Calculated properties

1. CaCu2TeBr2 (P-3m1): HSEsol volume of the conventional unit cell (12 atoms) 320.8 Å³, volume per atom 26.73 Å³
2. KRuWO₆ (potassium ruthenium tungsten oxide) (Ima2): r2SCAN+U volume of the conventional unit cell (36 atoms) 533.9 Å³, volume per atom 14.83 Å³
3. La₂Co₂Pb₃GeSi₂ (C2): GGA-PBEsol unit cell volume (20 atoms) 422.8 Å³
4. Ho2Al3Si2 (C2/m): r²SCAN volume of the unit cell (Z = 2) 261.4 Å³, volume per atom 18.67 Å³
5. Li₂MgSnS₄ (lithium magnesium tin sulfide) (Pc): GGA-PBEsol unit cell volume (Z = 2) 354.3 Å³
6. La₂YSb₃ (lanthanum yttrium antimonide) (C2/m): r2SCAN+rVV10 conventional cell volume 793.0 Å³, number of atoms in the cell 24
7. intermetallic Ba₄Ca₅ (I4/mmm): r²SCAN conventional cell volume (18 atoms) 957.2 Å³
8. SiGe₇ (Amm2): PET-OMat-S (machine-learned potential) unit-cell volume 374.7 Å³, number of formula units Z 2, volume per atom 23.42 Å³